With PBEsol, we obtain for GdYP2 (No. 166) a cell volume (hexagonal axes, Z = 3) of 267.4 Å³.
Calculations on V5Ni (No. 2) with HSE12 yield a cell volume V of 74.91 Å³, a number of atoms in the cell of 6 and a volume per atom of 12.48 Å³.
With PBE, we obtain for Rb2Gd3AsS4 (No. 194) a cell volume V of 561.0 Å³ and a number of atoms in the cell of 20.
With r2SCAN, we obtain for Mg2InN (No. 194) a conventional cell volume (8 atoms) of 135.8 Å³.
Calculations on Ta2MoPd (No. 123) with PET-MAD-S 1.6 (machine-learned potential) yield a cell volume (Z = 1) of 66.37 Å³ and a volume per atom of 16.59 Å³.
With r2SCAN, we obtain for α-LiAlO2 a cell volume (hexagonal axes) of 95.76 Å³ and a number of atoms in the cell of 12.
With r2SCAN, we obtain for Ti3Ge2 (P4/mbm) a conventional cell volume (Z = 2) of 159.9 Å³.
With r2SCAN+rVV10, we obtain for LiSO3F (No. 12) a unit cell volume (Z = 4) of 292.3 Å³.
With PET-OMat-S (machine-learned potential), we obtain for Co2Pt3 (No. 69) a unit cell volume of 278.0 Å³ and a number of formula units Z of 4.
With PET-OMat-S (machine-learned potential), we obtain for RuCo2NiSi8 (Cmmm) a volume of the unit cell of 326.8 Å³ and a number of formula units Z of 2.
Calculations on MnICl3 (P21/c) with r2SCAN+U+rVV10 yield a unit cell volume (Z = 4) of 547.6 Å³ and a volume per atom of 27.38 Å³.
With HSE06, we obtain for In5Sb3Se3 (No. 25) a unit cell volume of 379.0 Å³ and a number of atoms in the cell of 11.
With AM05, we obtain for HfRh2Ni (P4/mmm) a unit cell volume of 55.72 Å³ and a number of atoms in the cell of 4.
With PBE+D3(BJ), we obtain for In2NP (No. 187) a unit cell volume of 84.40 Å³ and a number of atoms in the cell of 4.
With PBEsol, we obtain for Cd3Se2Te (No. 156) a unit cell volume (6 atoms) of 184.4 Å³.
Calculations on BiMoO3 (No. 2) with r2SCAN+rVV10 yield a unit cell volume (80 atoms) of 1227 Å³.
Calculations on Nb2IrCu (No. 123) with r2SCAN yield a conventional cell volume (4 atoms) of 61.81 Å³.
With PET-OMat-S (machine-learned potential), we obtain for Pt2NiGe3 (No. 160) a volume of the unit cell (hexagonal axes) of 314.5 Å³, a number of formula units Z of 3 and a volume per atom of 17.47 Å³.
With LDA, we obtain for Cs3RbO2 (No. 115) a volume of the conventional unit cell of 163.5 Å³ and a number of formula units Z of 1.
With r2SCAN+U, we obtain for double perovskite Bi2NiMnO6 (No. 14) a volume of the conventional unit cell (20 atoms) of 231.8 Å³.
Calculations on h-ScN with PET-OMAD-S (machine-learned potential) yield a volume of the unit cell of 52.55 Å³ and a number of atoms in the cell of 4.
With r2SCAN, we obtain for Co7Ga (No. 225) a conventional cell volume of 357.8 Å³, a number of formula units Z of 4 and a volume per atom of 11.18 Å³.
With r2SCAN, we obtain for A7 Sb a unit cell volume (hexagonal axes, 6 atoms) of 188.9 Å³.
With LDA, we obtain for Ba4Zr3SnO12 (No. 229) a unit cell volume of 569.5 Å³ and a number of atoms in the cell of 40.